DFT results

Calculations on Sr2Mg4AgAu3 (P-4m2) with r2SCAN yield a conventional cell volume of 240.6 Å³, a number of formula units Z of 1 and a volume per atom of 24.06 Å³.
With r2SCAN, we obtain for Ti2BP (P63/mmc) a conventional cell volume (Z = 2) of 107.8 Å³.
Calculations on FeTa3O6F6 (P-1) with r2SCAN+U+rVV10 yield a conventional cell volume (Z = 1) of 216.2 Å³.
With r2SCAN, we obtain for Au4Ag3In2 (C2/m) a conventional cell volume of 329.0 Å³ and a number of atoms in the cell of 18.
With r2SCAN+rVV10, we obtain for In5P3Te3 (Pmm2) a conventional cell volume (11 atoms) of 329.2 Å³ and a volume per atom of 29.93 Å³.
With r2SCAN, we obtain for ZrNiCu4 (F-43m) a conventional cell volume (Z = 4) of 311.0 Å³ and a volume per atom of 12.96 Å³.
Calculations on titanium dibromide (P-3m1) with LAK yield a conventional cell volume (3 atoms) of 84.18 Å³ and a volume per atom of 28.06 Å³.
With r2SCANh, we obtain for Ba23HgMo8O48 (P-1) a conventional cell volume of 1319 Å³, a number of atoms in the cell of 80 and a volume per atom of 16.49 Å³.